r2SCAN+rVV10 gives cubic CuPbBS3 in P2_13, #198 a conduction-band effective mass of 0.86 mₑ.

PBEsol predicts that ScInAl2N4 in P2/m has a static εr of 32.4.

r2SCAN+U gives Rb5Co2O7 in Cmce a largest atom-resolved magnetic moment of 2.85 μ_B, a Js of 0.00 T and a min(E_non-FM) − EFM of -235 meV per magnetic atom.

PBEsol+DMFT at 600 K, paramagnetic predicts that hexagonal iron trifluoride in P6_322, #182 (double counting: following, kelvin: 600) has an energy gap from paramagnetic DMFT of 5.8 eV, a maximum persistent local magnetic moment along one axis in the paramagnetic state (DMFT) of 4.8 μ_B and a highest DMFT-calculated instantaneous local moment along the quantization axis of 4.83 μ_B.